Computed values

Task: estimate the r2SCAN+rVV10 result for SrZn$_2$Bi$_2$ (Fmmm).
Answer: ħω_p 5.98 eV, rms Fermi velocity ⟨v_F²⟩^(1/2) 12.4 ×10⁵ m/s, λ × ρ$_0$ 18.5 ×10⁻¹⁶ Ω m², lowest plasma frequency ω$_p$ 1.48 eV, ω$_p$,max 7.28 eV and ρλ along the most favorable axis 12.8 ×10⁻¹⁶ Ω m²

Q: What does DFT (r2SCAN) give for ZrMnFe (Amm2)?
A: The ħω_p is 2.08 eV, the rms Fermi velocity ⟨v_F²⟩^(1/2) is 2.07 ×10⁵ m/s, the λ × ρ$_0$ is 25.1 ×10⁻¹⁶ Ω m², the lowest plasma frequency ω$_p$ is 2.01 eV, the ω$_p$,max is 2.12 eV and the ρλ along the most favorable axis is 24.1 ×10⁻¹⁶ Ω m².

Task: estimate the DFT (r2SCAN) result for Ca$_2$PtZn$_4$Ge$_3$ (P$\bar{4}$m2).
Answer: ħω_p 4.40 eV, rms Fermi velocity ⟨v_F²⟩^(1/2) 7.13 ×10⁵ m/s, λ × ρ$_0$ 19.4 ×10⁻¹⁶ Ω m², lowest plasma frequency ω$_p$ 2.74 eV, ω$_p$,max 5.02 eV and ρλ along the most favorable axis 14.9 ×10⁻¹⁶ Ω m²

Task: estimate the DFT (r2SCAN) result for YNi2Rh3 (P6/mmm).
Answer: ħω_p 5.01 eV, rms Fermi velocity ⟨v_F²⟩^(1/2) 4.01 ×10⁵ m/s, λ × ρ$_0$ 8.57 ×10⁻¹⁶ Ω m², lowest plasma frequency ω$_p$ 4.65 eV, ω$_p$,max 5.18 eV and ρλ along the most favorable axis 8.43 ×10⁻¹⁶ Ω m²